Simulation summary

| crystal | symmetry | case | theory | result |
|---|---|---|---|---|
| hexagonal ordered GaSe0.75S0.25 | P63mc, hexagonal | +2.4% (0001) biaxial strain, out-of-plane dimension fixed | HSE06+D3(BJ) | lowest zone-center optical phonon frequency (negative if imaginary) 13.74 cm^-1 |
| orthorhombic ordered CdSe0.25Te0.75 | Pmm2, orthorhombic | - | DFT (r2SCAN) | lowest zone-center optical phonon frequency (negative if imaginary) 33.60 cm^-1; isotropic average of the lattice thermal conductivity tensor at 300 K 4.394 W/(m K); orientation-averaged phonon thermal conductivity at 300 K for isotopically pure material 4.443 W/(m K) |
| orthorhombic K2Na2TiTe4 | C222, orthorhombic | (100) biaxial strain, ε = -2% | DFT (PBEsol) | lowest zone-center optical phonon frequency (negative if imaginary) -28.25 cm^-1 |
| orthorhombic Cu2GeTe3 | Imm2, orthorhombic | (010) biaxial strain, ε = +1% | PET-MAD-S 1.6 (machine-learned potential) | lowest zone-center optical phonon frequency (negative if imaginary) 52.10 cm^-1 |
| cubic Co3Ni | Pm-3m, cubic | under 4.5 GPa pressure | PET-OMat-S (machine-learned potential) | lowest zone-center optical phonon frequency (negative if imaginary) 189.1 cm^-1 |
| tetragonal RuAl2 | I4/mmm, tetragonal | +1.5% axial strain in the [001] direction | DFT (PBEsol) | lowest zone-center optical phonon frequency (negative if imaginary) 245.0 cm^-1 |
| tetragonal NbCoRuSi2 | I-4m2, tetragonal | fixed NbCoNiSi2 cell | DFT (r2SCAN) | lowest zone-center optical phonon frequency (negative if imaginary) 144.4 cm^-1 |
| tetragonal HfIr2Si2 | I4/mmm, tetragonal | - | DFT (PBEsol) | lowest zone-center optical phonon frequency (negative if imaginary) 79.41 cm^-1 |
| tetragonal LaIrSiP | P4/nmm, tetragonal | - | MACE-MPA-0 (machine-learned potential) | lowest zone-center optical phonon frequency (negative if imaginary) 68.07 cm^-1 |
| Cu2SiO4 | I-42d | - | MACE-MPA-0 (machine-learned potential) | lowest zone-center optical phonon frequency (negative if imaginary) 83.66 cm^-1 |
| cubic NbRu2Al | Fm-3m, cubic | under uniaxial strain of +1.5% in the [111] direction, other dimensions fixed | SevenNet-0 (machine-learned potential) | lowest zone-center optical phonon frequency (negative if imaginary) 46.92 cm^-1 |
| rhombohedral B2NSb | R3m, rhombohedral | - | PET-OMAD-S (machine-learned potential) | lowest zone-center optical phonon frequency (negative if imaginary) 90.13 cm^-1 |